Computed values

Task: estimate the r2SCAN+rVV10 with HSE06 band edges result for Br on S's site in Rb2S2 (space group P-62m) (site 4h at 1/3 2/3 0.18).
Answer: free-to-bound emission linewidth at room temperature (electron capture in charge state 0) 0.50 eV